DFT results

Ti3V2Si3 (P63/mcm) | r2SCAN | interband ε2 (0.5 eV) 48 | interband ε2 (0.75 eV) 36 | interband ε2 (1 eV) 36 | interband ε2 (1.25 eV) 35 | interband ε2 (1.5 eV) 32 | interband ε2 (2 eV) 23
Mg3Rh2Pd (P4/mmm) | r2SCAN | interband ε2 (0.5 eV) 62 | interband ε2 (0.75 eV) 29 | interband ε2 (1 eV) 22 | interband ε2 (1.25 eV) 21 | interband ε2 (1.5 eV) 20 | interband ε2 (2 eV) 15
TaPd12Sn3 (P4/mmm) | r2SCAN | interband ε2 (3 eV) 15 | interband ε2 (5 eV) 6.5
Ca2PdAu6 (P-3m1) | r2SCAN | interband ε2 (3 eV) 7.5 | interband ε2 (5 eV) 5.3
Zr3Ti2Sn3 (P63/mcm) | r2SCAN | interband ε2 (3 eV) 11 | interband ε2 (5 eV) 8.7
ScMg2Rh2 (Cmmm) | r2SCAN | interband ε2 (3 eV) 8.7 | interband ε2 (5 eV) 9.3
V4CuAuC2 (P-6m2) | r2SCAN | interband ε2 (3 eV) 14 | interband ε2 (5 eV) 10
Ca2Ni3CuSb4 (P-4m2) | r2SCAN | interband ε2 (3 eV) 11 | interband ε2 (5 eV) 7.5
CaAu8Bi3 (R3m) | r2SCAN | interband ε2 (0.5 eV) 71 | interband ε2 (0.75 eV) 48 | interband ε2 (1 eV) 39 | interband ε2 (1.25 eV) 36 | interband ε2 (1.5 eV) 35 | interband ε2 (2 eV) 28
Sr2Ag3In4Sn (P-4m2) | r2SCAN | interband ε2 (3 eV) 10 | interband ε2 (5 eV) 4.0
TiNi2P2 (P-3m1) | r2SCAN | interband ε2 (3 eV) 14 | interband ε2 (5 eV) 7.1
MgZr5Ir6 (Immm) | r2SCAN | interband ε2 (0.5 eV) 47 | interband ε2 (0.75 eV) 40 | interband ε2 (1 eV) 32 | interband ε2 (1.25 eV) 27 | interband ε2 (1.5 eV) 27 | interband ε2 (2 eV) 21
NbNi3Pd2 (Cmmm) | r2SCAN | interband ε2 (0.5 eV) 65 | interband ε2 (0.75 eV) 42 | interband ε2 (1 eV) 45 | interband ε2 (1.25 eV) 58 | interband ε2 (1.5 eV) 54 | interband ε2 (2 eV) 35
MgPd5Te (P4/mmm) | r2SCAN | interband ε2 (0.5 eV) 22 | interband ε2 (0.75 eV) 29 | interband ε2 (1 eV) 49 | interband ε2 (1.25 eV) 68 | interband ε2 (1.5 eV) 49 | interband ε2 (2 eV) 20
Sr2Sn3 (Immm) | r2SCAN | interband ε2 (0.5 eV) 26 | interband ε2 (0.75 eV) 26 | interband ε2 (1 eV) 19 | interband ε2 (1.25 eV) 11 | interband ε2 (1.5 eV) 9.2 | interband ε2 (2 eV) 8.2
Y2IrPd (P4/mmm) | r2SCAN | interband ε2 (0.5 eV) 35 | interband ε2 (0.75 eV) 39 | interband ε2 (1 eV) 34 | interband ε2 (1.25 eV) 22 | interband ε2 (1.5 eV) 14 | interband ε2 (2 eV) 8.4
Ca2Ni4Sn3Ge (P-4m2) | r2SCAN | interband ε2 (3 eV) 7.5 | interband ε2 (5 eV) 6.6
PrCo2As2 (I4/mmm) | r2SCAN | interband ε2 (0.5 eV) 32 | interband ε2 (0.75 eV) 31 | interband ε2 (1 eV) 25 | interband ε2 (1.25 eV) 21 | interband ε2 (1.5 eV) 16 | interband ε2 (2 eV) 14
Sc6PtAs2 (P-62m) | r2SCAN | interband ε2 (0.5 eV) 37 | interband ε2 (0.75 eV) 26 | interband ε2 (1 eV) 27 | interband ε2 (1.25 eV) 24 | interband ε2 (1.5 eV) 27 | interband ε2 (2 eV) 12
Nb2Ni3Pt4 (C2/m) | r2SCAN | interband ε2 (0.5 eV) 76 | interband ε2 (0.75 eV) 45 | interband ε2 (1 eV) 37 | interband ε2 (1.25 eV) 41 | interband ε2 (1.5 eV) 34 | interband ε2 (2 eV) 32
Y4InSnC2 (P-6m2) | r2SCAN | interband ε2 (0.5 eV) 9.8 | interband ε2 (0.75 eV) 11 | interband ε2 (1 eV) 18 | interband ε2 (1.25 eV) 18 | interband ε2 (1.5 eV) 20 | interband ε2 (2 eV) 11
SrCu2 (I41/amd) | r2SCAN | interband ε2 (0.5 eV) 47 | interband ε2 (0.75 eV) 29 | interband ε2 (1 eV) 26 | interband ε2 (1.25 eV) 20 | interband ε2 (1.5 eV) 16 | interband ε2 (2 eV) 15
Sc2CuAu3 (P4mm) | r2SCAN | interband ε2 (0.5 eV) 14 | interband ε2 (0.75 eV) 8.8 | interband ε2 (1 eV) 8.9 | interband ε2 (1.25 eV) 12 | interband ε2 (1.5 eV) 18 | interband ε2 (2 eV) 18
UGa3 (Pm-3m) | r2SCAN | interband ε2 (0.5 eV) 18 | interband ε2 (0.75 eV) 24 | interband ε2 (1 eV) 36 | interband ε2 (1.25 eV) 34 | interband ε2 (1.5 eV) 29 | interband ε2 (2 eV) 32